Simulation summary

Calculations on monoclinic antimony sulfide (Sb2S3) (space group C2/m, no. 12) with PBE+D3(BJ) yield a cell volume (Z = 4) of 476.5 Å³ and a volume per atom of 23.82 Å³. Calculations on C10H18FN7STe (space group P-1) with r2SCAN+rVV10 yield a cell volume V of 760.0 Å³ and a number of atoms in the cell of 76. With SevenNet-0 (machine-learned potential), we obtain for fcc iron (remark: not the ground state) a cell volume (4 atoms) of 42.66 Å³ and a volume per atom of 10.67 Å³. Calculations on rhombohedral Tl3Sb2Te4I (space group R-3m, no. 166) with r2SCAN+rVV10 yield a volume of the unit cell (hexagonal axes) of 1041 Å³ and a number of formula units Z of 3. With HSE, we obtain for orthorhombic BaZn2O3 (space group Immm, no. 71) a unit cell volume of 160.4 Å³ and a number of atoms in the cell of 12. With PBE+rVV10L, we obtain for hexagonal PtAu (space group P-6m2, no. 187) a unit cell volume (Z = 1) of 33.07 Å³ and a volume per atom of 16.53 Å³. Calculations on InAsP2Se6 (space group P21) with MACE-MPA-0 (machine-learned potential) (remark: doubtful: it relaxed to a cell whose proportions differ from the given one's by over 8%) yield a cell volume (Z = 2) of 602.2 Å³ and a volume per atom of 30.11 Å³. Calculations on rhombohedral In3GaAl3Sb7 (space group R3m, no. 160) with PET-OMAD-S+D3(BJ) (machine-learned potential) yield a unit cell volume (hexagonal axes, Z = 3) of 1269 Å³. With r²SCAN, we obtain for CsAuSi2Cl6 (space group Pa-3) a unit cell volume of 1208 Å³ and a number of formula units Z of 4. With HSE06+D3, we obtain for monoclinic C18H10Cl2As2 (space group P2_1/c, no. 14) a unit cell volume of 818.3 Å³ and a number of atoms in the cell of 64. With r²SCAN, we obtain for rhombohedral CaAgCuF6 (space group R-3, no. 148) a cell volume (hexagonal axes) of 793.3 Å³ and a number of formula units Z of 6. With MS-PBEl, we obtain for tetragonal aluminum arsenate (AlAsO4) (space group I-4, no. 82) a conventional cell volume (12 atoms) of 204.6 Å³. Calculations on rhombohedral ordered W0.25Mo0.75 (space group R-3m, no. 166) with PET-OMat-S (machine-learned potential) yield a unit cell volume (hexagonal axes) of 190.7 Å³ and a number of atoms in the cell of 12. Calculations on PtCoSi4 (space group R-3m) with MACE-MPA-0 (machine-learned potential) yield a conventional cell volume (hexagonal axes, Z = 6) of 526.5 Å³. Calculations on Ca2RhAl3 (space group R-3m) with MACE-MPA-0 (machine-learned potential) yield a volume of the conventional unit cell (hexagonal axes) of 358.2 Å³ and a number of atoms in the cell of 18. Calculations on YRhInAl4 (space group P4/mmm) with r2SCAN+SOC yield a conventional cell volume of 131.7 Å³, a number of atoms in the cell of 7 and a volume per atom of 18.82 Å³. Calculations on orthorhombic calcium orthogermanate (Ca2GeO4) (space group Pbca, no. 61) with r²SCAN yield a unit cell volume of 326.5 Å³ and a number of atoms in the cell of 28. With rigid-ion Morse (force field), we obtain for rhombohedral BaSr2Sc4O9 (space group R-3m, no. 166) a unit cell volume (hexagonal axes, Z = 3) of 687.0 Å³ and a volume per atom of 14.31 Å³. Calculations on SrCuScTe3 (space group Cmcm) with r²SCAN yield a conventional cell volume of 673.4 Å³ and a number of atoms in the cell of 24. Calculations on RbH2I (space group Pmmn) with rev-vdW-DF2 (remark: doubtful) yield a cell volume of 230.1 Å³ and a number of atoms in the cell of 8. With r²SCAN, we obtain for hexagonal CeNiGe (space group P6_3/mmc, no. 194) a volume of the conventional unit cell (Z = 2) of 115.0 Å³. With PET-OMat-S (machine-learned potential), we obtain for orthorhombic GeSb2Se2Te2 (space group F222, no. 22) a unit-cell volume of 835.8 Å³, a number of atoms in the cell of 28 and a volume per atom of 29.85 Å³. With r2SCAN+rVV10, we obtain for monoclinic KCdGeBr5 (space group C2/c, no. 15) a unit cell volume (Z = 4) of 1062 Å³. Calculations on hexagonal SrCaGa2Si2 (space group P6_3/mmc, no. 194) with r²SCAN yield a volume of the unit cell of 272.5 Å³ and a number of formula units Z of 2. Calculations on tetragonal NbW2 (space group I4/mmm, no. 139) with PET-MAD-S 1.6 (machine-learned potential) yield a unit-cell volume (Z = 2) of 99.85 Å³. Calculations on Rh6Cu3AlIn2 (space group C2/m) with r²SCAN yield a unit cell volume (24 atoms) of 338.2 Å³ and a volume per atom of 14.09 Å³. With GFN1-xTB (tight binding), we obtain for Ga4As3Bi (space group P-43m) a conventional cell volume of 218.6 Å³ and a number of atoms in the cell of 8. With PET-OMat-S (machine-learned potential), we obtain for Hf2V2CN2 (space group Imm2) a unit cell volume (14 atoms) of 165.4 Å³. Calculations on monoclinic ordered Cd0.8Zn0.2Se (space group Cm, no. 8) with PET-OMAD-S (machine-learned potential) yield a volume of the conventional unit cell of 537.6 Å³, a number of atoms in the cell of 20 and a volume per atom of 26.88 Å³. Calculations on orthorhombic CaAs2 (space group Pnma, no. 62) with r²SCAN yield a unit cell volume of 277.8 Å³ and a number of formula units Z of 4. With r2SCAN+rVV10, we obtain for triclinic GeAsF5 (space group P1, no. 1) a conventional cell volume (Z = 2) of 210.8 Å³. Calculations on PbGe (space group Pmma) with r²SCAN yield a unit cell volume of 127.5 Å³, a number of atoms in the cell of 4 and a volume per atom of 31.87 Å³.